Computed values

Compound & Functional & Remark & Thermal conductivity at 100 K [W m⁻¹ K⁻¹] & Thermal conductivity at 150 K [W m⁻¹ K⁻¹] & Thermal conductivity at 200 K [W m⁻¹ K⁻¹] & Thermal conductivity at 250 K [W m⁻¹ K⁻¹] & Thermal conductivity at 400 K [W m⁻¹ K⁻¹] & Thermal conductivity at 500 K [W m⁻¹ K⁻¹] \\
\hline
amorphous Mo51Y20Zr17Al12 alloy & r²SCAN & a learned potential made the glass; this method failed its lab check & 1.92 & 2.73 & 3.51 & 4.28 & 6.60 & 8.16 \\